DFT results

- PtMnO₄ in #14: r2SCAN+U ⟨μ_spin(Mn)⟩ including induced moments 3 μ_B
- YMg₂As₂ in #164: HSE06 minimum optical phonon frequency ω_min at the Γ point (imaginary modes negative) 128.4 cm-1